r2SCAN+rVV10 gives tetragonal Cs2MgSnTe4 (I-42m, No. 121) a volumetric mass density of 4.93 g/cc, a formation energy with respect to competing phases of -18 meV per atom and a cohesive energy per atom of 3.06 eV/atom.
r2SCAN meta-GGA gives tetragonal CsTlBaCl4 (I4/mmm, No. 139) a mean atomic volume of 32.3 Å3/atom.
r2SCAN meta-GGA gives perovskite CaPdH3 (Pm-3m, No. 221) a volumetric mass density of 4.91 g/cc, a formation energy with respect to competing phases of -43 meV per atom and an electronic DOS g(EF) of 0.12 per eV per atom.
r2SCAN meta-GGA predicts that YbCoH3 (Pm-3m) has a calculated bandgap energy of 0.30 eV.
a learned potential, quasi-harmonic to first order, on a structure that the potential relaxed and DFT didn't gives hexagonal LuPdAs (P-62m, No. 189) a MLIP-predicted CLTE at T = 300 K, averaged over the three axes of 13.2 10⁻⁶/K, a mean linear thermal expansion coefficient from 300 to 1000 K predicted by a machine-learning potential of 13.5 10⁻⁶/K, an average Grüneisen parameter at 300 K from a machine-learning potential of 2.22, a MLIP-predicted isochoric thermal pressure coefficient at 300 K of 4.89 MPa/K, a linear thermal expansion coefficient along the a axis at 300 K from a machine-learning potential of 14.8 10⁻⁶/K and an αb (300 K, MLIP) of 14.8 10⁻⁶/K.
r2SCAN meta-GGA gives NbRu2Ir (P4/mmm) a C13 of 238.3 GPa, a C33 of 428.7 GPa, a C44 of 221.8 GPa, a Drude plasma energy ħω_p averaged over directions of 7.342 eV, an intraband plasma energy for polarisation parallel to the basal plane of 7.284 eV and a ħω_p,c of 7.457 eV.
r2SCAN+rVV10 predicts that KLaSiSe4 (P21) has a volumetric mass density of 4.31 g/cc, a formation energy with respect to competing phases of -43 meV per atom and a cohesive energy per atom of 4.47 eV/atom.
PBE+D3 gives rhombohedral GeC (R-3m, No. 166) (uniaxially strained by -1.2% along [0001]) a calculated smallest direct gap of 1.775 eV.